Simulation summary

| Compound | Symmetry | System | Functional | Median phonon MFP for thermal transport [nm] | Median speed of heat-carrying phonons [km s⁻¹] | Median relaxation time of heat-carrying phonons [ps] |
|---|---|---|---|---|---|---|
| α-Zr2O(PO4)2 | C2/m | at 300 K | DFT-r2SCAN | 29 | 3.2 | 8.8 |